{"formula": "AsBaFMg", "sg": "P4/nmm", "case": "antisite Ba on the Mg sublattice (Ba_Mg)", "xc": "r2SCAN with HSE06 band edges", "transition level above valence band (+1/0) [eV]": 0.31, "transition level below conduction band (+1/0) [eV]": 1.89}
{"formula": "dolomite-type barium titanium borate", "sg": "R-3", "case": "interstitial Ti (Ti_i)", "xc": "HSE06 hybrid DFT", "remark": "The perfect crystal gains by a distortion that a defect or a carrier set off in another calculation, so it is probably unstable at 0 K, and these numbers are for the undistorted form", "transition level above valence band (+4/+3) [eV]": 2.26, "transition level below conduction band (+4/+3) [eV]": 1.98}
{"formula": "cubic diamond (carbon)", "case": "Sn–C complex (Sn_C–C_i)", "xc": "HSE06 hybrid DFT", "remark": "Sn_C–C_i(0) may not be converged; Sn_C–C_i(-1) may not be converged", "transition level above valence band (0/-1) [eV]": 3.09, "transition level below conduction band (0/-1) [eV]": 2.21}
{"formula": "Bi3Ga5O12", "sg": "Ia-3d", "case": "Pb dopant on a Bi site (Pb_Bi)", "xc": "DD-RSH-CAM", "transition level above valence band (+1/-1) [eV]": 1.62, "transition level below conduction band (+1/-1) [eV]": 3.54}
{"formula": "CdHgSeTe", "sg": "R3m", "case": "vanadium dopant on a Cd site", "xc": "HSE06 hybrid DFT", "transition level above valence band (+1/0) [eV]": 0.25, "transition level below conduction band (+1/0) [eV]": 0.15}
{"formula": "monoclinic zirconium(IV) oxide", "sg": "P2_1/c", "case": "Hf–H complex (Hf_Zr–H_i)", "xc": "r2SCAN meta-GGA", "transition level above valence band (+1/-1) [eV]": 3.23}
{"formula": "cubic dimagnesium germanide", "case": "interstitial H atom (H_i)", "xc": "r2SCAN with HSE06 band edges", "transition level above valence band (+1/-1) [eV]": 0.33, "transition level below conduction band (+1/-1) [eV]": 0.18}
{"formula": "Lu4Zr3O12", "sg": "P1", "case": "O vacancy, site 1a at 0.57 0.12 0.46", "xc": "HSE06 hybrid DFT", "remark": "further charges may be stable", "transition level above valence band (-1/-2) [eV]": 5.32, "transition level below conduction band (-1/-2) [eV]": 0.63}
{"formula": "monoclinic hafnium(IV) oxide", "case": "In–Si complex (In_Hf–Si_Hf)", "xc": "r2SCAN meta-GGA", "remark": "some electrons of In_Hf–Si_Hf(-2) may be the host's own; some electrons of In_Hf–Si_Hf(-3) may be the host's own", "transition level above valence band (-2/-3) [eV]": 4.59}
{"formula": "Ag2AlGaS4", "sg": "I-4", "case": "Sr dopant on an Ag site (Sr_Ag), site 2c at 0 0.5 0.25", "xc": "HSE06 hybrid DFT", "transition level above valence band (+1/0) [eV]": 2.66, "transition level below conduction band (+1/0) [eV]": 0.04}
{"formula": "Bi2CuKS4", "sg": "Cmc2_1", "case": "Sn dopant on a Bi site (Sn_Bi), site 4a at 0 0.35 0.21", "xc": "HSE06 hybrid DFT", "transition level above valence band (+1/-1) [eV]": 0.64, "transition level below conduction band (+1/-1) [eV]": 0.86}
{"formula": "Bi2Se3 (dibismuth triselenide)", "sg": "C2/m", "case": "N dopant on a Se site (N_Se), site 4i at 0.17 0 0.14", "xc": "r2SCAN+rVV10 with HSE06 band edges", "transition level above valence band (+1/-1) [eV]": 0.50, "transition level below conduction band (+1/-1) [eV]": 0.35}
{"formula": "SrTiO3", "sg": "P4mm", "case": "Nb on Ti's site", "xc": "r2SCAN with HSE06 band edges", "remark": "further charges may be stable; By its imaginary polar vibration the perfect crystal would distort at 0 K, and these numbers are for the undistorted form", "transition level above valence band (+1/0) [eV]": 3.36, "transition level below conduction band (+1/0) [eV]": 0.00}
{"formula": "alpha-SnSe", "sg": "Pnma", "case": "Tm on Sn's site", "xc": "HSE06 hybrid DFT", "remark": "further charges may be stable; 4f levels left out", "transition level above valence band (+1/0) [eV]": 1.04, "transition level below conduction band (+1/0) [eV]": 0.00}
{"formula": "Ag2HgSiS4", "sg": "I-42m", "case": "S vacancy", "xc": "r2SCAN with HSE06 band edges", "transition level above valence band (+2/0) [eV]": 0.58, "transition level below conduction band (+2/0) [eV]": 0.95}
{"formula": "Ruddlesden-Popper Ba2O4Zr", "case": "F dopant on an O site (F_O), site 4e at 0 0 0.16", "xc": "HSE06 hybrid DFT", "remark": "further charges may be stable", "transition level above valence band (+1/0) [eV]": 4.60, "transition level below conduction band (+1/0) [eV]": 0.00}